Simulation summary

Q: What does PET-OMat-S+D3(BJ) (machine-learned potential) give for I₄BrCl in No. 5 (remark: doubtful: it relaxed to a cell whose proportions differ from the given one's by over 8%)?
A: The volume of the conventional unit cell (24 atoms) is 919.8 Å³.

Q: What does rMS-RPBEl give for Fe₄SiGe₃ in No. 229?
A: The volume of the conventional unit cell is 182.5 Å³ and the number of formula units Z is 2.

Q: What does PBEsol give for CaAu2 in Imma?
A: The cell volume V is 261.0 Å³ and the number of formula units Z is 4.

Task: estimate the r2SCAN+SOC result for RuGe2Al6 in P-62m.
Answer: volume of the unit cell 147.7 Å³ and number of formula units Z 1